DFT results

1. theta-aluminum(III) oxide, n-type carriers: HSE06+SOC Seebeck coefficient at 600 K and a carrier concentration of 1e+18 cm⁻³ -462 μV K⁻¹, Seebeck coefficient at 600 K and a carrier concentration of 1e+19 cm⁻³ -267 μV K⁻¹, Seebeck coefficient at 600 K and a carrier concentration of 1e+20 cm⁻³ -102 μV K⁻¹
2. LiSr$_{3}$SbO$_{6}$ in R$\bar{3}$c, p-type carriers: HSE06+SOC Seebeck coefficient at 300 K and a carrier concentration of 1e+18 cm⁻³ 692 μV K⁻¹, Seebeck coefficient at 300 K and a carrier concentration of 1e+19 cm⁻³ 494 μV K⁻¹, Seebeck coefficient at 300 K and a carrier concentration of 1e+20 cm⁻³ 298 μV K⁻¹, Seebeck coefficient at 300 K and a carrier concentration of 1e+21 cm⁻³ 120 μV K⁻¹
3. V$_{13}$Fe$_{3}$ in Amm2: DFT-r2SCAN 3d orbital population per V atom (occupied states) 4.0, DOS-weighted average of E − E$_{F}$ over occupied V 3d states -1.58 eV, 3d orbital population per Fe atom (occupied states) 6.8, DOS-weighted average of E − E$_{F}$ over occupied Fe 3d states -2.32 eV
4. InP, Mg migration by the interstitial mechanism, zinc-blende, charge +2: DFT-HSE06 barrier to long-range migration in 3D 1.02 eV
5. PbTi3O7 in P21/m: DFT-r2SCAN ρ 5.74 g/cm3, signed distance to the hull of all other phases (positive above) -8 meV/atom, E$_{coh}$ 6.32 eV atom⁻¹ [measured: density 5790 kg/m³ (monoclinic)]
6. CaNbO$_{4}$ in P$\bar{1}$, n-type carriers: HSE06+SOC largest ratio of power factor to scattering time at 300 K 12 ×10¹⁰ W/(m K² s), largest ratio of power factor to scattering time at 600 K 17 ×10¹⁰ W/(m K² s), largest ratio of power factor to scattering time at 900 K 18 ×10¹⁰ W/(m K² s)
7. Ni$_{5}$SnS in P4/mmm: DFT-r2SCAN saturation magnetization 0.10 T, spin polarisation at the Fermi level -9 %
8. MnGe$_{2}$Br$_{6}$ in C2/m: r2SCAN+U+rVV10 ΔE$_{hull}$ 12 meV/atom, ρ 4.41 g/cm3
9. FeV2Te4 in C2/m: DFT-r2SCAN 3d orbital population per Fe atom (occupied states) 6.5, DOS-weighted average of E − E$_{F}$ over occupied Fe 3d states -3.72 eV, 3d orbital population per V atom (occupied states) 3.9, DOS-weighted average of E − E$_{F}$ over occupied V 3d states -1.80 eV, 5s orbital population per Te atom (occupied states) 1.8, DOS-weighted average of E − E$_{F}$ over occupied Te 5s states -11.71 eV
10. HfO$_{2}$/Be$_{3}$Si interface: DFT-r2SCAN (remark: a learned potential made the glass; this method failed a lab check: effective work function on HfO₂) effective work function 3.34 eV
11. ZrB$_{2}$(11$\bar{2}$0) contact on Lu$_{2}$WO$_{6}$(100): r2SCAN+rVV10 with HSE06 band edges (remark: this method failed a lab check: a barrier's change between two metals on one substrate) n-SBH 0.410 eV, p-SBH 4.33 eV
12. Pb$_{4}$GeS$_{4}$Se in R3m, lattice fixed to that of Pb$_{4}$SnS$_{4}$Se: DFT-HSE06 (remark: without LO-TO splitting) highest optical phonon frequency at Γ 234 1/cm